Computed values

compound & space group & case & theory & theoretical band gap [eV] & lab value \\
\hline
TaZr₂TiN₄ & No. 25 & at the lattice parameters of HfZr₂TiN₄ & HSE06 & 0.00 & - \\
C24H24Cl2CuN8O10 & P-1 & - & HSE06 & 3.28 & - \\
Cs₂Ga₃ & No. 139 & (101) face, 11.6-Å-thick slab & HSE06 & 0.00 & - \\
CdHg2ZnTe4 & I-4 & +1.6% biaxial strain in the (001) plane, other dimensions held & CAM-B3LYP & 2.78 & - \\
Al₆SbAs₅ & No. 8 & - & r2SCAN+SOC & 0.26 & - \\
Lu2OS2 & P21/c & at 10 GPa & r²SCAN & 2.94 & - \\
HgNiGe₂O₆ & No. 15 & - & r2SCAN+U & 1.86 & - \\
C₇H₈AgN₃O₄ & No. 2 & - & HSE06 & 2.52 & - \\
FrK₅I₆ & No. 12 & - & HSE06 & 4.84 & - \\
hexagonal cadmium(II) sulfide & - & - & HSE06+D3 & 2.28 & band gap = 2.42 eV (wurtzite, at Γ) \\
Gd2B3C2 & Cmmm & - & mBEEF & 0.00 & - \\
WMo₂Se₄S₂ & No. 156 & - & HSE06 & 1.18 & - \\
Ba₄As₃ & No. 220 & - & r2SCAN+rVV10 & 0.00 & - \\
LiCu₂O₂ & No. 62 & - & r2SCAN+U & 1.34 & - \\
V₃WMo & No. 12 & - & r²SCAN & 0.00 & - \\
HfNbPt₆ & No. 194 & - & r²SCAN & 0.00 & - \\